When ordered K<sub>0.5</sub>Li<sub>0.5</sub>CuCl<sub>2</sub> (I222) is calculated with r²SCAN, the unit cell volume (16 atoms) is 378.5 Å³. When ordered Rb<sub>0.5</sub>K<sub>0.5</sub>AgSe (P4mm) is calculated with vdW-DF-C09, the unit cell volume is 154.8 Å³ and the number of atoms in the cell is 6. We ran PET-OMat-S (machine-learned potential) on Al<sub>2</sub>B<sub>3</sub>N<sub>5</sub> (R3m) and found that its unit cell volume (hexagonal axes, Z = 3) is 233.6 Å³. When RuRh3 (Pm-3m) is calculated with r²SCAN, the unit cell volume is 54.60 Å³, the number of atoms in the cell is 4 and the volume per atom is 13.65 Å³. We ran Stillinger-Weber (force field) on HgCd3S2Te2 (P3m1) and found that its unit cell volume is 232.5 Å³ and its number of formula units Z is 1. When Bi<sub>7</sub>Te<sub>8</sub>Se<sub>2</sub>Cl<sub>2</sub> (R-3m) is calculated with r2SCAN+rVV10, the unit cell volume (hexagonal axes, 57 atoms) is 1892 Å³ and the volume per atom is 33.20 Å³. When LuPO<sub>4</sub> (lutetium(III) phosphate) (P4/nbm) is calculated with mBEEF, the unit cell volume (12 atoms) is 125.0 Å³ and the volume per atom is 10.41 Å³. When BaCF (C2/m) is calculated with PET-MAD-S 1.6 (machine-learned potential), the unit cell volume is 258.2 Å³ and the number of formula units Z is 4. We ran r²SCAN on CaCu<sub>4</sub>P<sub>2</sub> (P2<sub>1</sub>/c) and found that its unit cell volume is 207.1 Å³ and its number of formula units Z is 2. When ScNi2 (Fd-3m) is calculated with r²SCAN, the unit cell volume is 321.1 Å³, the number of atoms in the cell is 24 and the volume per atom is 13.38 Å³. When Tl<sub>2</sub>Hf<sub>5</sub>N<sub>4</sub> (R-3m) is calculated with r²SCAN, the unit cell volume (hexagonal axes, Z = 3) is 495.0 Å³. We ran MACE-MPA-0 (machine-learned potential) on Ca5Pd4Ag (P4/mmm) and found that its unit cell volume (10 atoms) is 226.3 Å³. We ran PET-OMat-S (machine-learned potential) on Ni<sub>2</sub>GeSi (P4/nmm) and found that its unit cell volume is 99.17 Å³ and its number of formula units Z is 2. We ran SevenNet-l3i5 (machine-learned potential) on NaS (disodium disulfide) (P6<sub>3</sub>/mmc) and found that its unit cell volume (4 atoms) is 114.4 Å³ and its volume per atom is 28.61 Å³. When Fe<sub>5</sub>Ni<sub>7</sub> (C2/m) is calculated with MACE-MPA-0 (machine-learned potential), the unit cell volume (Z = 2) is 273.6 Å³ and the volume per atom is 11.40 Å³. When YSeI (Pmmn) is calculated with rVV10, the unit cell volume is 210.6 Å³ and the number of formula units Z is 2.